First-principles data

Formula, Space group, System, Method, Result
(21-2) monoclinic AgAuTe4 surface, P2/c, "outermost layer Te, subsurface Te and Ag2Au2Te4", r2SCAN+rVV10, Δz of surface Te (positive away from the slab center) -0.61 Å
Co2NbSn, Fm-3m, "(110) surface, ending in Co2NbSn over Co2NbSn", DFT (r2SCAN), Δz of surface Co (positive away from the slab center) -0.17 Å; Δz of surface Nb (positive away from the slab center) -0.11 Å; Δz of surface Sn (positive away from the slab center) 0.30 Å
(110) monoclinic Ag2Sn3Se4 surface, C2/m, "outermost layer Sn, subsurface AgSe", r2SCAN+rVV10, Δz of surface Sn (positive away from the slab center) -0.50 Å
(100) cubic Y3Au3Sb4 surface, I-43d, "outermost layer half a plane of Y2Au2, subsurface 2 Sb", DFT (r2SCAN), Δz of surface Y (positive away from the slab center) -0.50 Å; Δz of surface Au (positive away from the slab center) -0.65 Å